Computed values

[r²SCAN] Au9Hf2Ti (P-3m1, trigonal): formation energy = -0.19 eV/atom
[r2SCAN+rVV10 with HSE06 band edges] Cd2P3SbSn2 (C2, monoclinic), V_{P} center, 2b (0, 0.77, 0.5) (remark: further charges may be stable): transition level above valence band (0/-1) = 0.09 eV, transition level below conduction band (0/-1) = 0.71 eV